Formula, Symmetry, Method, net spin moment [μB per atom]
CuF2, P4_2/mnm, r²SCAN+U, 0.0
rock-salt HgPo, -, r2SCAN, 0.0
NbIrTe5, Cmcm, r²SCAN+rVV10, 0.0
CrIr4Ga3, P4/mmm, r2SCAN, 0.0
NiCoTe2, P-4m2, r²SCAN+rVV10, 0.0
AlPO4, I-4, SCAN, 0.0
YNiTiS5, P3, r²SCAN+rVV10, 0.0
Ti2VGa, Ama2, r2SCAN, 0.0